crystal; space group; functional; result
RbLi2SbI6; R-3; r2SCAN+rVV10; "quadrupole asymmetry parameter for antimony 0.00; size of the Sb NMR quadrupolar coupling C_Q 5.98 MHz; position of the highest-frequency peak in the antimony NQR spectrum 1.79 MHz; electric field gradient (EFG) V_zz at iodine nuclei 34.1 ×10²¹ V/m²; quadrupole asymmetry parameter for iodine 0.08; size of the I NMR quadrupolar coupling C_Q 567 MHz"
tetragonal LiSr8; No. 139; DFT-r2SCAN; quadrupole asymmetry parameter for lithium 0.00
cubic La12GeSi6; No. 204; DFT-r2SCAN; quadrupole asymmetry parameter for silicon 0.00
K4Ca(CN2)3; Im-3m; DFT-r2SCAN; "quadrupole asymmetry parameter for carbon 0.00; electric field gradient (EFG) V_zz at nitrogen nuclei 2.10 ×10²¹ V/m²; quadrupole asymmetry parameter for nitrogen 0.00; size of the N NMR quadrupolar coupling C_Q 1.04 MHz; position of the highest-frequency peak in the nitrogen NQR spectrum 0.778 MHz"
tetragonal ordered Ga0.5Al0.5P; No. 115; DFT-r2SCAN; quadrupole asymmetry parameter for phosphorus 0.93
rhombohedral Ca3Ir7B2; No. 166; DFT-r2SCAN; "quadrupole asymmetry parameter for boron 0.00; size of the B NMR quadrupolar coupling C_Q 0.644 MHz; position of the highest-frequency peak in the boron NQR spectrum 0.322 MHz"
orthorhombic La2GdMg3Rh2Pt; No. 38; DFT-r2SCAN; "quadrupole asymmetry parameter for lanthanum 0.92; size of the La NMR quadrupolar coupling C_Q 16.7 MHz; position of the highest-frequency peak in the lanthanum NQR spectrum 3.24 MHz; electric field gradient (EFG) V_zz at gadolinium nuclei -3.53 ×10²¹ V/m²"
tetragonal Ti2MoGa; No. 123; DFT-r2SCAN; "quadrupole asymmetry parameter for gallium 0.00; size of the Ga NMR quadrupolar coupling C_Q 21.1 MHz; position of the highest-frequency peak in the gallium NQR spectrum 10.6 MHz"
cubic AgCo2Se4; No. 227; DFT-r2SCAN; quadrupole asymmetry parameter for selenium 0.00